Simulation summary

| Formula | Symmetry | System | Functional | Result |
|---|---|---|---|---|
| Sn4Rh2Y3 | C2/m | - | DFT (r2SCAN) | energy above hull 37 meV/atom; cohesive energy 4.84 eV/atom; states at Fermi level 0.54 per eV per atom; unenhanced Sommerfeld coefficient 11.52 mJ/(mol K²); density 7.43 g/cm³; formation energy with spin-orbit coupling -0.812 eV/atom |
| ordered HfTe0.5Se0.5 | P-6m2 | element: Te | r2SCAN+rVV10, harmonic | ratio of the lowest phonon gap's upper edge to its lower (1 if there is no gap) by r2SCAN 1; zero-point energy by r2SCAN 27.7 meV per atom; vibrational entropy at 298 K by r2SCAN 70.8 J/(mol K); mean frequency of Te's vibrations by r2SCAN 156 cm⁻¹; mean force constant of Te by r2SCAN 196 N/m; root-mean-square displacement of Te along one axis at 0 K by r2SCAN 0.031 Å |